Computed values

cubic IrPt3 (Pm-3m) | LDA | cell volume (Z = 1): 57.88 Å³ | volume per atom: 14.47 Å³